Computed values

Ga2SbSe4 [P4/nnc], Se-site vacancy by r2SCAN+rVV10 with HSE06 band edges => emission width at 300 K (hole capture at charge -2) 0.38 eV
Cd4BeS5 [I-4], S-on-Cd antisite by r2SCAN with HSE06 band edges (remark: further charges may be stable) => emission width at 300 K (electron capture at charge +1) 0.42 eV
La2MgNiO6 [R-3], Zr on La's site by r2SCAN with HSE06 band edges (remark: further charges may be stable) => emission width at 300 K (hole capture at charge 0) 0.50 eV
rocksalt MgO, O-site vacancy by DD-RSH-CAM (remark: further charges may be stable) => emission width at 300 K (electron capture at charge +2) 0.76 eV
15R-ZnS [R3m], Zn-on-S antisite, site 3a at 0 0 0.32 by r2SCAN with HSE06 band edges (remark: further charges may be stable) => emission width at 300 K (electron capture at charge +2) 0.45 eV
NaLi3SiO4 [I41/a], Al replacing Si by r2SCAN with HSE06 band edges (remark: further charges may be stable) => emission width at 300 K (electron capture at charge 0) 0.78 eV
CuGa2AsSe2 [I-4m2], vanadium replacing Cu by r2SCAN with HSE06 band edges (remark: further charges may be stable) => emission width at 300 K (electron capture at charge +2) 0.27 eV
rutile TiO2 [P42/mnm], Pt replacing Ti by r2SCAN with HSE06 band edges => emission width at 300 K (electron capture at charge +1) 0.50 eV
RbGaCr2O8 [C2/m], Rb vacancy by r2SCAN with HSE06 band edges => emission width at 300 K (electron capture at charge 0) 0.62 eV
B-Ta2O5 [C2/c], Gd replacing Ta by DD-RSH-CAM (remark: further charges may be stable) => emission width at 300 K (electron capture at charge -1) 0.82 eV
Nb2O2(SO4)3 [Pna21], Li interstitial by r2SCAN with HSE06 band edges => emission width at 300 K (hole capture at charge 0) 0.54 eV
tetragonal CaWO4, Nb replacing W by r2SCAN with HSE06 band edges (remark: further charges may be stable) => emission width at 300 K (electron capture at charge 0) 0.70 eV
SrMg3TiN4 [I41/a], O on N's site, site 16f at 0.08 0.08 0.94 by r2SCAN with HSE06 band edges (remark: further charges may be stable) => emission width at 300 K (hole capture at charge 0) 0.59 eV
Ba2CaTe3 [P-3m1], Te-site vacancy, site 2d at 1/3 2/3 0.86 by r2SCAN+rVV10 with HSE06 band edges (remark: further charges may be stable) => emission width at 300 K (electron capture at charge +2) 0.32 eV
Ca3Al3NbSi2O14 [P321], B on Si's site by r2SCAN with HSE06 band edges => emission width at 300 K (electron capture at charge 0) 0.89 eV
double perovskite Ba2CaTeO6, Ca-site vacancy by r2SCAN with HSE06 band edges => emission width at 300 K (electron capture at charge -1) 0.71 eV